DFT results

We ran LDA on monoclinic Mg₃Sn₄GeO₈ (Pm) (remark: doubtful) and found that its hole mass (harmonic mean over directions) is 1.424 m_e.
We ran r2SCAN on CaLa6In5 (Immm) and found that its mean Bader basin volume (Ca) is 17.8 Å³, its mean Bader basin volume (La) is 27.9 Å³ and its mean Bader basin volume (In) is 39.6 Å³.
When orthorhombic Zr₃MoRu₂Si₃ (Amm2) is calculated with PBEsol, the volume is 16 Å³ per atom.
When SiC(100) (F-43m) covered by cubic GaN(100), lattice match 2 is calculated with r2SCAN+rVV10 (remark: this method missed its lab check), the conduction offset (film less substrate) is 0.22 eV. In the lab, the interface of SiC with GaN shows a conduction band offset of 0.62 eV (in size, on 6H-SiC, type-II).
We ran r2SCAN+rVV10 on a film of Rb₂PbCl₆(111) on hexagonal MoTe₂(0001) and found that its work of separation is 0.29 J/m², its shortest distance across is 3.76 Å and its interface dipole is 0.79 eV.
We ran PBEsol on rhombohedral Na₂SrPbCl₆ (R3) (shear strain of +2.25% between the [11-20] and [1-100] directions) and found that its lowest optical phonon at the zone centre (negative if imaginary) is 60.29 cm⁻¹, its mean electronic relative permittivity is 3.062 and its long-wavelength refractive index (mean over directions) is 1.750.
We ran r2SCAN+rVV10 with HSE06 band edges on a RuAl(110) contact to ML SnSe₂ (remark: the sheet didn't stay whole; this method failed a lab check: a barrier's change between two contacts, against spectra) and found that its electron barrier is 0.358 eV and its hole barrier is 1.077 eV.
When trigonal EuMnTeO₆ (P312) is calculated with r2SCAN+U, the formation energy is -2.1 eV per atom.
We ran MS1 on the (11-20) surface plane of hexagonal MnIr₃ (P-6m2) (slab thickness = 8.0 Å) (remark: doubtful) and found that its work function is 4.7 eV.
We ran PET-OMAD-S (machine-learned potential) on monoclinic ZnCd₃Ta₂N₆ (C2/m) and found that its highest zone-centre vibration of the computed cell is 671.3 cm⁻¹.
When BaSO4 (Pnma) is calculated with HSE06, the theoretical least direct gap is 8.17 eV.
We ran r2SCAN+U on tetragonal SrLaMo₂O₈ (I-4) and found that its electrons per atom (filled shells, La 5d) is 1.1, its band centre from the valence band top (filled shells, La 5d) is -5.23 eV, its electrons per atom (filled shells, La 4f) is 0.2, its band centre from the valence band top (filled shells, La 4f) is -4.19 eV, its electrons per atom (filled shells, Mo 4d) is 3.5 and its band centre from the valence band top (filled shells, Mo 4d) is -6.06 eV.
We ran r2SCAN on hexagonal TbPt₂In (P6₃/mmc) and found that its colour CIELAB (L*) is 76, its colour CIELAB (a*) is 3, its colour CIELAB (b*) is 4 and its colour CIELAB (C*) is 5.
When amorphous 70.1SiO₂–20.1Al₂O₃–9.7P₂O₅ (mol%) is calculated with r2SCAN+rVV10 (remark: a learned potential made the glass; this method failed its lab check; its conductivities tend to be low), the Allen-Feldman thermal conductivity (100 K) is 0.457 W/(m K), the Allen-Feldman thermal conductivity (150 K) is 0.630 W/(m K), the Allen-Feldman thermal conductivity (200 K) is 0.751 W/(m K), the Allen-Feldman thermal conductivity (250 K) is 0.839 W/(m K), the Allen-Feldman thermal conductivity (400 K) is 0.996 W/(m K) and the Allen-Feldman thermal conductivity (500 K) is 1.05 W/(m K).
When the (100) surface plane of tetragonal IrCoNi₂Al₄ (I4mm) (slab thickness = 6.0 Å) is calculated with HSE06, the theoretical band gap is 0.0 eV.
When a small hole polaron in tetragonal Cd₄BeS₅ (I-4) is calculated with r2SCAN (remark: no self-trapped carrier was found), the trapping energy is 0.00 eV.